DFT results

Task: estimate the GGA-PBEsol result for the MnCo3(100) surface (space group I4/mmm, #139) (6.9-Å-thick slab).
Answer: density of states within about 0.2 eV of the Fermi energy 1.702 states/eV per atom, spin polarization near EF -21.81 % and highest spin magnetic moment among all atomic sites 3.484 μB

Q: What does TM give for TiMoS2Te2 (space group P3m1, #156)?
A: The density of states within about 0.2 eV of the Fermi energy is 0.344 states/eV per atom.

Task: estimate the GGA-PBEsol result for YNb2Ge2 (space group I4/mmm, #139).
Answer: density of states within about 0.2 eV of the Fermi energy 0.313 states/eV per atom, elastic stiffness c11 147.2 GPa, elastic stiffness c12 151.3 GPa, elastic stiffness c13 85.81 GPa, elastic stiffness c33 268.2 GPa and elastic stiffness c44 83.35 GPa

Q: What does r²SCAN give for Ir4Pt5 (space group I4/mmm)?
A: The density of states within about 0.2 eV of the Fermi energy is 1.519 states/eV per atom.

Q: What does GGA-PBEsol give for Au2AgGa (space group I4/mmm)?
A: The density of states within about 0.2 eV of the Fermi energy is 0.337 states/eV per atom and the Fermi-surface average of vF is 9.489 10⁵ m/s.

Q: What does GGA-PBEsol give for the (001) surface of Ba2ScO4 (space group I4/mmm) (19.8 Å film)?
A: The density of states within about 0.2 eV of the Fermi energy is 1.146 states/eV per atom.

Task: estimate the LDA result for ZrAuAl (space group P-6m2, #187).
Answer: density of states within about 0.2 eV of the Fermi energy 0.640 states/eV per atom and Fermi-surface average of vF 3.924 10⁵ m/s

Task: estimate the LDA result for the Mn3Co5Ni2(110) surface (space group P4/mmm, #123) (5.2-Å-thick slab) (remark: not the ground state).
Answer: density of states within about 0.2 eV of the Fermi energy 1.372 states/eV per atom, spin polarization near EF -41.68 % and highest spin magnetic moment among all atomic sites 3.791 μB

Q: What does HSEsol+SOC give for HfZrCSe (space group R3m, #160)?
A: The density of states within about 0.2 eV of the Fermi energy is 0.076 states/eV per atom.

Task: estimate the HISS+SOC result for AsTe (space group Fm-3m, #225) (under uniaxial strain of +0.5% in the [001] direction).
Answer: density of states within about 0.2 eV of the Fermi energy 0.447 states/eV per atom, Fermi-surface average of vF 16.40 10⁵ m/s, energy relative to the unstrained structure 0.247 meV per atom and stress along the uniaxial loading direction (positive for tension) 0.723 GPa

Task: estimate the HSE06 result for Sr2In3Bi2 (space group C2/m, #12).
Answer: density of states within about 0.2 eV of the Fermi energy 0.384 states/eV per atom

Task: estimate the GGA-PBEsol result for a (111) slab of Pd2Ni6N (slab thickness of about 8 Å, indexed in the ordered cell, Ni atoms nearest the surface replaced with Co).
Answer: density of states within about 0.2 eV of the Fermi energy 1.499 states/eV per atom, spin polarization near EF -47.47 % and highest spin magnetic moment among all atomic sites 1.610 μB